{"compound": "rhombohedral RaBiO3", "space_group": "R-3", "method": "DFT-r2SCAN", "magnetic moment [μB per formula unit]": 0.00}